Calculated properties

Within DFT (r2SCAN), MgGeSiO5 (C2/c) is found to have an energy above hull of 47 meV/atom, a cohesive energy of 5.61 eV/atom and a density of 4.00 g/cm³. Within r²SCAN+rVV10, C12H11CuIN3S2 (P-1) is found to have an energy above hull of 252 meV/atom, a cohesive energy of 4.80 eV/atom, a density of 2.00 g/cm³ and a formation energy with spin-orbit coupling of 0.012 eV/atom. C18H16ClN2OP (P-1) was studied in r²SCAN+rVV10, where its energy above hull equals 225 meV/atom, its cohesive energy equals 5.05 eV/atom and its density equals 1.42 g/cm³. monoclinic As₂Fr₄S₅ (Cm) was studied in r²SCAN+rVV10, where its energy above hull equals 39 meV/atom, its density equals 4.65 g/cm³ and its formation energy with spin-orbit coupling equals -0.960 eV/atom. cubic Ca₃LaSb₃ (P2₁3) was studied in r²SCAN+rVV10, where its energy above hull equals 0.0 meV/atom, its cohesive energy equals 4.08 eV/atom, its density equals 4.79 g/cm³ and its formation energy with spin-orbit coupling equals -1.325 eV/atom. Within DFT (r2SCAN), triclinic CuMg₂O₆Te (P1) is found to have an energy above hull of 46 meV/atom, a cohesive energy of 4.47 eV/atom, a density of 5.21 g/cm³ and a formation energy with spin-orbit coupling of -1.802 eV/atom. Within r²SCAN+rVV10, rhombohedral C₂₂H₂₈Cl₆O₉ (R3m) is found to have an energy above hull of 286 meV/atom, a cohesive energy of 4.46 eV/atom and a density of 1.64 g/cm³. Within DFT (r2SCAN), hexagonal K₂O₃Re (P6₃/mcm) is found to have an energy above hull of 0.0 meV/atom, a cohesive energy of 4.81 eV/atom, a density of 4.82 g/cm³ and a formation energy with spin-orbit coupling of -1.836 eV/atom.